First-principles data

When Ba3ZnB5O14P (Pmn2_1, orthorhombic) is calculated with r²SCAN, the electron density of states mass is 0.58 m_e, the effective density of conduction states at 300 K is 1.1e+19 per cm³, the distance to the next conduction band is 0.51 eV, the hole mass is 22 m_e, the hole density of states mass is 19 m_e and the effective density of valence states at 300 K is 2.1e+21 per cm³.
We ran r2SCAN+rVV10 on C10H8ClNO (P-1) and found that its electrons per atom (filled shells, N 2p) is 3.5, its band centre from the valence band top (filled shells, N 2p) is -3.75 eV, its electrons per atom (filled shells, Cl 3p) is 5.1 and its band centre from the valence band top (filled shells, Cl 3p) is -3.16 eV.
We ran r²SCAN on NiIn5 (I4/mcm) (-1.5% biaxial strain in the (001) plane) and found that its volume is 22 Å³/atom.
We ran r2SCAN+rVV10 with HSE06 band edges on F-43m zinc selenide (110) covered by Immm Na2PtO2(001) and found that its valence offset (film less substrate) is 1.75 eV and its conduction offset (film less substrate) is 2.60 eV.
When the (010) facet of In3Mg2Ca3 (Immm, orthorhombic) (12.3 Å film) is calculated with LDA, the density of states within about 0.2 eV of the Fermi level is 0.642 states/eV per atom.
When LaSbF8 (P21/m) is calculated with r²SCAN, the mean on site force constant (La) is 221 N/m, the mean on site force constant (Sb) is 810 N/m and the mean on site force constant (F) is 142 N/m.
When NaPb2GaO4 (I-42m) (on the lattice of NaCd2GaO4) is calculated with HSE12, the calculated band gap is 1.8 eV.
When VCrC (P21/c) is calculated with r²SCAN, the states at the Fermi level is 0.42 per eV per atom.
When CuAgTl2Cl4 (I-42m, tetragonal) is calculated with HSE, the calculated band gap is 2.3 eV.
When RhYLiP (F-43m, cubic) is calculated with vdW-DF, the formation energy is -0.8 eV/atom.
When SnHf3Sr4O12 (P-1, triclinic) is calculated with r²SCAN, the electron Frohlich coupling is 2.03, the electron polaron binding is 141 meV, the electron polaron mass is 0.67 m_e and the mean longitudinal polar phonon is 68 meV.
We ran PET-OMat-S (machine-learned potential) on AlIn2NAs2 (Imm2, orthorhombic) and found that its elastic Debye temperature is 191.3 K.
We ran r²SCAN on Ho11In6Si4 (I4/mmm) and found that its mean Bader basin volume (Ho) is 18.5 Å³, its mean Bader basin volume (In) is 31.6 Å³ and its mean Bader basin volume (Si) is 31.9 Å³.
When GaCu3Se4 (I-42m, tetragonal) is calculated with r²SCAN, the interband ε2 (3 eV) is 2.4 and the interband ε2 (5 eV) is 6.8.
We ran r2SCAN+SOC on RhPb4Sb3O13 (R3m, rhombohedral) and found that its valence spin splitting is 0.00 meV, its conduction spin splitting is 0.00 meV and its conduction spin splitting coefficient α is 0.05 eV Å.
We ran HSE on Mg3Cd3Zn2Se8 (P-4) and found that its calculated widest gap near the Fermi level is 2.410 eV and its calculated gap between filled and empty levels is 2.410 eV.